Simulation summary

| formula | symmetry | functional | result |
|---|---|---|---|
| CuNi₂O₄ (copper nickel oxide) | P-1, no. 2 | r2SCAN+U+rVV10 | volume of the unit cell 70.14 Å³; number of formula units Z 1 |
| Ga4NPAs2 | I-42m | AM05 | volume of the unit cell (Z = 2) 304.1 Å³ |